With r2SCAN+rVV10, we obtain for GdBi3O6 (space group I-42m) (remark: the magnetic order is undecided) a net magnetic moment of 0.00 μB per formula unit. Calculations on Li2MgTh2N4 (space group R-3m) with HSE06+D3 yield a net moment of 0.00 μB/formula unit. Calculations on Cs2MnICl6 (space group I4/mmm) with r2SCAN+U+rVV10 yield a total magnetic moment of 0.00 μB per formula unit. Calculations on Li2CuAs (space group P63/mmc) with r2SCAN yield a net magnetic moment per formula unit of 0.00 μB.